First-principles data

orthorhombic Li₃TaO₄ (Pmn2₁) by DFT-PBE → unit cell volume 186.0 Å³, number of formula units Z 2
hexagonal Ti₄AgSiN₂ (P6̄m2) by DFT (r2SCAN) → unit cell volume 103.1 Å³, number of atoms in the cell 8
monoclinic Mn₇Fe₂O₆ (C2/m) by PET-OMat-S (machine-learned potential) (remark: doubtful: it relaxed to a cell whose proportions differ from the given one's by over 8%) → unit cell volume 437.8 Å³, number of atoms in the cell 30
rhombohedral In₃GaSe₂S₂ (R3m) by HSE06+D3(BJ) → unit cell volume (hexagonal axes) 612.6 Å³, number of formula units Z 3
hexagonal TaPbSe₂ (P6̄m2) by DFT (r2SCAN) → unit cell volume 97.92 Å³, number of formula units Z 1
γ-MoNi₃ by DFT (r2SCAN) → unit cell volume 92.24 Å³, number of formula units Z 2
hexagonal Zr₄InC₂As (P6̄m2) by DFT (r2SCAN) → unit cell volume (Z = 1) 139.8 Å³
triclinic MgAg₄Au₂ (P1) by DFT (r2SCAN) → unit cell volume 243.0 Å³, number of formula units Z 2